{"formula": "PrPd2Cu3", "sg": "Imm2, no. 44", "xc": "r2SCAN", "unit cell volume (Z = 2) [Å³]": 197.2}
{"formula": "Hg2SSe", "sg": "Pmc2_1, no. 26", "xc": "PET-OMat-S+D3(BJ) (machine-learned potential)", "unit cell volume [Å³]": 221.8, "number of formula units Z": 2}
{"formula": "Li3LuO3", "sg": "R-3, no. 148", "xc": "HSE06", "unit cell volume (hexagonal axes, 42 atoms) [Å³]": 440.6, "volume per atom [Å³]": 10.49}
{"formula": "Pb2HfSe4", "sg": "I4/mmm, no. 139", "xc": "PBEsol", "unit cell volume (14 atoms) [Å³]": 393.0}
{"formula": "Fr2LiYbBr6", "sg": "Fm-3m", "xc": "r2SCAN+rVV10", "unit cell volume [Å³]": 1319, "number of atoms in the cell": 40}
{"formula": "MnCo3Ge2", "sg": "Pmma, no. 51", "xc": "r2SCAN", "unit cell volume (12 atoms) [Å³]": 144.5}
{"formula": "Ti2IrNi3", "sg": "R-3m, no. 166", "xc": "AM05", "unit cell volume (hexagonal axes) [Å³]": 231.4, "number of atoms in the cell": 18, "volume per atom [Å³]": 12.86}
{"formula": "RePt5", "sg": "Cmmm, no. 65", "xc": "PBEsol", "unit cell volume (12 atoms) [Å³]": 178.8, "volume per atom [Å³]": 14.90}
{"formula": "In3GaN4", "sg": "R3m, no. 160", "xc": "PBEsol", "unit cell volume (hexagonal axes, 24 atoms) [Å³]": 347.0}
{"formula": "Cu2Au3", "sg": "I4/mmm, no. 139", "xc": "r2SCAN", "unit cell volume [Å³]": 151.5, "number of formula units Z": 2, "volume per atom [Å³]": 15.15}
{"formula": "Rb2AlGaSe3S", "sg": "P1, no. 1", "xc": "r2SCAN-L", "unit cell volume [Å³]": 246.7, "number of formula units Z": 1}
{"formula": "SrFeCr2O8", "sg": "P-3m1, no. 164", "xc": "PET-OMat-S (machine-learned potential)", "unit cell volume [Å³]": 182.7, "number of formula units Z": 1}